| crystal | space group | system | theory | magnetic-ion share of the DMFT DOS at the gap edge where that share is smaller (0 if gapless or if a wide band sets the gap) [%] |
|---|---|---|---|---|
| MnP-type nickel monosilicide | - | double counting: following, bands: pbesol, kelvin: 600 | PBEsol+DMFT at 600 K | 0.00 |
| Nb₄O₅ | P4₂/nmc, #137 | - | PBEsol+DMFT at 600 K | 0.00 |